First-principles data

dithallium tritelluride [Cc, monoclinic] / G₀W₀@r²SCAN / calculated E_g (G0W0) 0.75 eV; vs observed: Tl2Te3 (C2/c): band gap = 0.7 eV